DFT results

When Y2InN3 [P-3m1] is calculated with r²SCAN, the unit cell volume is 83.62 Å³ and the number of atoms in the cell is 6.